At the r²SCAN level, AlB4N5 (I-4, tetragonal) shows a lattice constant a of 5.945 Å, a lattice constant c of 3.793 Å, a density of 3.475 g/cm³, a mean distance to the nearest neighbour of 1.597 Å, a shortest distance from B to its first shell of neighbours of 1.567 Å and a longest distance from B to its first shell of neighbours of 1.621 Å.
At the r²SCAN+rVV10 level, glassy Al0.38Zr0.35Si0.27O1.81 (remark: a learned potential made the glass) shows a density of 3.79 g/cm³.